DFT results

orthorhombic TiRh₆Al₅ in Cmmm, #65 was studied in PBEsol+DMFT, where its Sommerfeld coefficient γ equals 11.64 mJ/(mol K²).
MnHfO3 in R-3 was studied in r2SCAN+U, where its vib. entropy (50 K) equals 7.5 J/(mol K), its vib. entropy (100 K) equals 27.0 J/(mol K), its vib. entropy (200 K) equals 70.0 J/(mol K), its vib. entropy (298 K) equals 106.0 J/(mol K), its vib. entropy (600 K) equals 182.5 J/(mol K) and its vib. entropy (1000 K) equals 244.0 J/(mol K).
Within PBEsol+DMFT, Ti6Pb2O in P-3m1 is found to have a Sommerfeld coefficient γ of 30.690 mJ/(mol K²).
Within r²SCAN, Pd6CuSb2 in C2/m is found to have an energy above hull (E_hull) of 37 meV/atom, a cohesive energy of the solid of 4.08 eV per atom, a N(E_F) of 0.38 per eV per atom, an unrenormalized Sommerfeld coefficient γ_0 of 8.10 mJ/(mol K²), a mass per unit volume of 11 g/cm^3 and a SOC-corrected formation energy of -0.345 eV per atom.
Within r²SCAN, orthorhombic Cu₂GeSeS₂ in Imm2, #44 is found to have a molar heat capacity at constant volume at 50 K of 44.4 J/(mol K), a molar heat capacity at constant volume at 100 K of 87.6 J/(mol K), a molar heat capacity at constant volume at 200 K of 125.4 J/(mol K), a molar heat capacity at constant volume at 298 K of 137.4 J/(mol K), a molar heat capacity at constant volume at 600 K of 146.4 J/(mol K) and a molar heat capacity at constant volume at 1000 K of 148.2 J/(mol K).
Within r²SCAN, Ba4NiZn3 in Pmm2 is found to have an energy above hull (E_hull) of 74 meV/atom, a cohesive energy of the solid of 2.25 eV per atom, a N(E_F) of 0.81 per eV per atom, an unrenormalized Sommerfeld coefficient γ_0 of 15.28 mJ/(mol K²) and a mass per unit volume of 4.70 g/cm^3.
Within r²SCAN, tetragonal Ca₅Hg₃ in I4/mcm, #140 is found to have an energy above hull (E_hull) of 8 meV/atom, a cohesive energy of the solid of 1.96 eV per atom, a N(E_F) of 0.80 per eV per atom, an unrenormalized Sommerfeld coefficient γ_0 of 15.04 mJ/(mol K²), a mass per unit volume of 5.43 g/cm^3 and a SOC-corrected formation energy of -0.539 eV per atom. In experiments on Ca5Hg3 (I4/mcm), the formation enthalpy is -360 kJ/mol (298 K, Knudsen effusion mass spectrometry).
Within r2SCAN+rVV10, harmonic, at constant volume, trigonal Ga₂CrTe₄ in P3̄m1, #164 is found to have a harmonic heat capacity C_V at 298 K (r2SCAN) of 168.0 J/(mol K).
LaFeNi in Imma was studied in r²SCAN, where its energy above hull (E_hull) equals 179 meV/atom, its cohesive energy of the solid equals 4.41 eV per atom, its N(E_F) equals 0.76 per eV per atom, its unrenormalized Sommerfeld coefficient γ_0 equals 5.37 mJ/(mol K²) and its mass per unit volume equals 8.05 g/cm^3.
Within r²SCAN, hexagonal YHg₂ in P6/mmm, #191 is found to have an energy above hull (E_hull) of 8 meV/atom, a cohesive energy of the solid of 2.18 eV per atom, a N(E_F) of 0.52 per eV per atom, an unrenormalized Sommerfeld coefficient γ_0 of 3.72 mJ/(mol K²), a mass per unit volume of 11.38 g/cm^3 and a SOC-corrected formation energy of -0.576 eV per atom.
trigonal CV₂ in P3̄m1, #164 was studied in PBEsol+DMFT, where its Sommerfeld coefficient γ equals 3.117 mJ/(mol K²). In experiments on VC0.5 (alloy, orthorhombic, Pbcn), the Sommerfeld coefficient is 2.27 mJ/(mol K²).
tetragonal Pd₆GaBi in P4/mmm, #123 was studied in r²SCAN, where its energy above hull (E_hull) equals 7 meV/atom, its cohesive energy of the solid equals 4.08 eV per atom, its N(E_F) equals 0.27 per eV per atom, its unrenormalized Sommerfeld coefficient γ_0 equals 5.04 mJ/(mol K²), its mass per unit volume equals 11.97 g/cm^3 and its SOC-corrected formation energy equals -0.338 eV per atom.
Within PET-OMAD-S (machine-learned potential), tetragonal RuTi₂ in I4/mmm, #139 is found to have a lowest zone-center optical phonon frequency (negative if imaginary) of 197.2 cm-1, an average linear thermal expansion coefficient at room temperature of 9.216 ppm/°C, an in-plane (⊥ c) coefficient of linear thermal expansion at room temperature of 8.561 ppm/°C, a c-axis coefficient of thermal expansion (CTE) at room temperature of 10.53 ppm/°C, an overall Grueneisen parameter (T = 300 K) of 1.678 and a constant-pressure heat capacity (Cp) at room temperature of 69.75 J/(mol K).
β-FeP₄ in C2/c, #15 was studied in first-order quasi-harmonic phonons in HSE06 (with r2SCAN's k-mesh correction), where its orientationally averaged CLTE at room temperature calculated with HSE06 equals 5.8 ppm/°C, its mean α_L (HSE06, 300–1000 K) equals 7.0 ppm/°C, its HSE06 Grüneisen parameter γ at room temperature equals 1.09, its isochoric temperature derivative of pressure at room temperature from the HSE06 hybrid functional equals 2.46 MPa/K, its K_R (300 K, HSE06) equals 139.3 GPa and its constant-pressure heat capacity C_p at room temperature (HSE06) equals 98.5 J/(mol K).
orthorhombic HfZr₄N₆ in Cmcm, #63 was studied in r²SCAN, where its energy above hull (E_hull) equals 39 meV/atom, its cohesive energy of the solid equals 7.10 eV per atom, its N(E_F) equals 0.24 per eV per atom, its unrenormalized Sommerfeld coefficient γ_0 equals 6.3 mJ/(mol K²), its mass per unit volume equals 7.77 g/cm^3 and its SOC-corrected formation energy equals -1.838 eV per atom.
a-Ge₀.₄₆Se₀.₃₁Ga₀.₁₂As₀.₁₁ was studied in r2SCAN+rVV10 (remark: a learned potential made the glass), where its vibrational entropy at room temperature equals 4.47 k_B per atom and its ZPE equals 28.9 meV/atom.